Task: estimate the HSE06+D3 result for Cs2SeS4 in C2.
Answer: computed band gap 2.32 eV

Q: What does HSE06 give for BaSrAl4O4Se4 in No. 21?
A: The computed band gap is 3.75 eV.